DFT results

| crystal | symmetry | functional | result |
|---|---|---|---|
| cubic CsRbV2N4 | F-43m, #216 | PET-OMAD-S (machine-learned potential) | cell volume 561.8 Å³; number of formula units Z 4; volume per atom 17.56 Å³ |
| trigonal In4N3P | P3m1, #156 | DFT-PBEsol | unit cell volume 140.9 Å³; number of atoms in the cell 8 |
| trigonal Ti2TaC2N | P-3m1, #164 | MACE-MPA-0 (machine-learned potential) | unit cell volume 62.01 Å³; number of formula units Z 1 |
| cubic PtSb2 | Fm-3m, #225 | HSE12s+SOC | unit-cell volume (Z = 4) 282.8 Å³ |
| tetragonal K2Mg7Sn2As8 | P-4m2, #115 | r²SCAN+rVV10 | unit cell volume 492.5 Å³; number of formula units Z 1 |
| hexagonal Hf3RhPd2Al3 | P-62m, #189 | DFT-r2SCAN | unit cell volume 154.7 Å³; number of formula units Z 1 |
| LaCu5Ga7 | Imm2 | DFT-r2SCAN | unit-cell volume 397.3 Å³; number of formula units Z 2 |
| triclinic Ba2AlGa3O8 | P1, #1 | DFT-HSE06 | unit cell volume (14 atoms) 218.8 Å³ |
| RbNaPb2P2 | P3m1 | DFT-r2SCAN | volume of the unit cell (6 atoms) 181.2 Å³; volume per atom 30.20 Å³ |
| monoclinic Nb2O5 | C2, #5 | DFT-r2SCAN | cell volume (Z = 10) 1014 Å³ |
| rhombohedral Co2Pt2Ni3 | R-3m, #166 | DFT-r2SCAN | unit cell volume (hexagonal axes, Z = 3) 259.0 Å³ |
| hexagonal ZnSn3 | P6_3/mmc, #194 | MS2 | cell volume 187.0 Å³; number of formula units Z 2 |
| La2CuAgAs2O2 | P-4m2 | DFT-r2SCAN | cell volume V (Z = 1) 151.4 Å³ |
| hexagonal CaAl4As4S | P6_3mc, #186 | DFT-r2SCAN | unit cell volume 462.4 Å³; number of formula units Z 2 |
| trigonal Cd2HgS3 | P3m1, #156 | PET-OMAD-S (machine-learned potential) | cell volume V (6 atoms) 149.6 Å³ |
| orthorhombic FeCoNi | Imm2, #44 | PET-OMat-S (machine-learned potential) | cell volume (Z = 2) 66.53 Å³ |
| ZnSnO2 | I4mm | DFT-r2SCAN | conventional cell volume 127.3 Å³; number of atoms in the cell 8 |
| CrIrTe4 | C2/m | r²SCAN+rVV10 | volume of the unit cell (12 atoms) 302.3 Å³; volume per atom 25.19 Å³ |
| BiAlS3 | Ama2 | r²SCAN+rVV10 | volume of the conventional unit cell 513.4 Å³; number of atoms in the cell 20 |
| tetragonal Ti3RuPd4 | P4/mmm, #123 | DFT-r2SCAN | unit cell volume (8 atoms) 120.2 Å³ |
| orthorhombic Ag5Zn | Pmmm, #47 | DFT-PBEsol | unit cell volume (Z = 1) 97.38 Å³ |
| orthorhombic TiRu6Si5 | Cmmm, #65 | DFT-PBEsol | volume of the unit cell 301.5 Å³; number of atoms in the cell 24 |
| zinc-blende MgSe | F-43m, #216 | PBE+D3(BJ) | cell volume 212.3 Å³; number of formula units Z 4; volume per atom 26.53 Å³ |
| GaO | Imm2 | DFT (LDA) | volume of the unit cell (8 atoms) 119.6 Å³ |